r2SCAN+D3(BJ) predicts that CdN3 (space group P21/c) has a density of 4.350 g/cm³, a mean distance to the nearest neighbour of 1.471 Å, a lattice constant a of 3.582 Å, a lattice constant b of 11.13 Å, a lattice constant c of 6.281 Å and a β of the conventional cell of 109.7 °. r2SCAN meta-GGA gives Ti6Sb2S (space group P-62m) a unscreened plasma energy of free electrons of 2.00 eV, a least unscreened plasma energy over polarisations of 1.71 eV, a lowest plasmon of 7.66 eV, a plasmonic quality −ε1/ε2 at 633 nm of 0.32, a sunlight absorbed by an opaque piece of 42 % and a daylight through a 10 nm film of 27 %.